At the DFT (r2SCAN) level, AlPt$_{2}$Si in No. 11 shows a Fermi-level density of states g(E$_{F}$) in the presence of SOC of 0.31 per eV per atom and an E$_{coh}$ (SOC) of 5.42 eV per atom. According to DFT (r2SCAN), Ca$_{3}$MoN$_{6}$Pu$_{2}$ in No. 12 has a Fermi-level density of states g(E$_{F}$) in the presence of SOC of 0.48 per eV per atom. At the DFT (r2SCAN) level, Nb$_{8}$Pt$_{2}$Ta$_{3}$ in No. 2 shows a Fermi-level density of states g(E$_{F}$) in the presence of SOC of 0.77 per eV per atom and an E$_{coh}$ (SOC) of 6.67 eV per atom. According to DFT (r2SCAN), Sn$_{2}$TaTi$_{5}$ in No. 139 has a Fermi-level density of states g(E$_{F}$) in the presence of SOC of 0.75 per eV per atom.